Simulation summary

compound & space group & case & theory & result \\
\hline
SrIn2SnO6 & R-3 & at 300 K & DFT-r2SCAN & phonon frequency below which 50% of the heat is carried 61 cm-1; phonon frequency below which 90% of the heat is carried 164 cm-1 \\
Na2Ca3B5O8(SO4)2(OH)2Cl & C2/c & at 300 K & DFT-r2SCAN & phonon frequency below which 50% of the heat is carried 53 cm-1 \\